compound & symmetry & method & result \\
\hline
monoclinic Rb₃Sr₂UO₆ & C2/m, monoclinic & r²SCAN+U & one-dimensional r.m.s. amplitude of vibration of rubidium atoms at 0 K 0.050 Å; one-dimensional r.m.s. amplitude of vibration of strontium atoms at 0 K 0.039 Å; one-dimensional r.m.s. amplitude of vibration of uranium atoms at 0 K 0.027 Å; one-dimensional r.m.s. amplitude of vibration of oxygen atoms at 0 K 0.060 Å \\
orthorhombic InAl₂N₃ & Cmc2₁, orthorhombic & DFT (r2SCAN) & one-dimensional r.m.s. amplitude of vibration of indium atoms at 0 K 0.033 Å; one-dimensional r.m.s. amplitude of vibration of aluminum atoms at 0 K 0.042 Å; one-dimensional r.m.s. amplitude of vibration of nitrogen atoms at 0 K 0.049 Å \\
cubic MgCoCr₄O₈ & F4̄3m, cubic & r²SCAN+U & one-dimensional r.m.s. amplitude of vibration of magnesium atoms at 0 K 0.048 Å; one-dimensional r.m.s. amplitude of vibration of cobalt atoms at 0 K 0.039 Å; one-dimensional r.m.s. amplitude of vibration of chromium atoms at 0 K 0.035 Å; one-dimensional r.m.s. amplitude of vibration of oxygen atoms at 0 K 0.050 Å \\
In4AsP3 & P-43m & r²SCAN+rVV10 & one-dimensional r.m.s. amplitude of vibration of indium atoms at 0 K 0.041 Å; one-dimensional r.m.s. amplitude of vibration of arsenic atoms at 0 K 0.042 Å; one-dimensional r.m.s. amplitude of vibration of phosphorus atoms at 0 K 0.050 Å \\